First-principles data

At the PET-OMat-S (machine-learned potential) level, TiNb$_{2}$Mo in F$\bar{4}$3m shows a cell volume V (Z = 4) of 274.2 Å³.

According to DFT-PBEsol, HfZrO4 in I-4m2 has a cell volume V (12 atoms) of 168.6 Å³.

According to Tersoff (force field), low cristobalite (silicon(IV) oxide) has a cell volume V (12 atoms) of 183.7 Å³.

At the DFT (r2SCAN) level, Cs4IrO4 in C2/m shows a cell volume V of 446.9 Å³, a number of formula units Z of 2 and a volume per atom of 24.83 Å³.

At the DFT-PBEsol level, ordered Si$_{1.5}$Ge$_{0.5}$C in Cmc2$_{1}$ shows a cell volume V (24 atoms) of 312.8 Å³ and a volume per atom of 13.03 Å³.

According to DFT (r2SCAN), BaCaCoNaN in Imma has a cell volume V of 444.8 Å³ and a number of formula units Z of 4.

At the rev-vdW-DF2 level, RbTlLiMnH$_{6}$ in P3m1 shows a cell volume V of 135.5 Å³, a number of atoms in the cell of 10 and a volume per atom of 13.55 Å³.

According to DFT-PBE, Cs$_{2}$YScO$_{4}$ in Cmc2$_{1}$ has a cell volume V of 791.0 Å³ and a number of atoms in the cell of 32.

According to DFT (r2SCAN), Ru2Pt in I4/mmm has a cell volume V of 84.65 Å³, a number of atoms in the cell of 6 and a volume per atom of 14.11 Å³.

At the PET-OMat-S (machine-learned potential) level, Pb$_{2}$NbTiO$_{6}$ in P4/mmm shows a cell volume V of 132.7 Å³ and a number of atoms in the cell of 10.

At the MS-B86bl level, TaIr$_{7}$ in Fm$\bar{3}$m shows a cell volume V of 457.3 Å³ and a number of formula units Z of 4.

According to DFT-PBEsol, Al$_{5}$N$_{2}$P$_{3}$ in R3m has a cell volume V (hexagonal axes, Z = 3) of 482.3 Å³.

According to DFT-PBEsol, LaYSbO$_{2}$ in I4mm has a cell volume V of 206.0 Å³ and a number of atoms in the cell of 10.

At the DFT (r2SCAN) level, CaTa$_{2}$N$_{4}$ in Cmcm shows a cell volume V of 332.6 Å³, a number of atoms in the cell of 28 and a volume per atom of 11.88 Å³.

At the DFT-PBEsol level, PdSe (palladium monoselenide) in P6$_{3}$/mmc shows a cell volume V (4 atoms) of 71.42 Å³.

According to DFT (r2SCAN), KHgI3 in Pm-3m has a cell volume V (Z = 1) of 214.0 Å³.

At the DFT-PBEsol level, BaHgSn in P$\bar{6}$m2 shows a cell volume V of 99.57 Å³, a number of atoms in the cell of 3 and a volume per atom of 33.19 Å³.

According to r²SCAN+rVV10, BaCdPF in P4/nmm has a cell volume V (Z = 2) of 176.6 Å³.

At the r²SCAN+D4 level, CuAlTe2 in P-42m shows a cell volume V (8 atoms) of 213.0 Å³.

According to DFT (r2SCAN), WPt$_{2}$ in Immm has a cell volume V of 91.02 Å³ and a number of formula units Z of 2.

According to PET-OMat-S (machine-learned potential), MgAg2Mn2O6 in R-3 has a cell volume V (hexagonal axes) of 396.2 Å³, a number of atoms in the cell of 33 and a volume per atom of 12.01 Å³.

According to PET-OMat-S (machine-learned potential), TaNbRh2In in Cmcm has a cell volume V (Z = 4) of 344.9 Å³.

At the r²SCAN+rVV10 level, Sc$_{2}$MgGeP$_{4}$ in Pm shows a cell volume V of 1617 Å³ and a number of formula units Z of 10.

At the r²SCAN+rVV10 level, ordered MoS$_{1.5}$Te$_{0.5}$ in Pmc2$_{1}$ shows a cell volume V (12 atoms) of 240.5 Å³.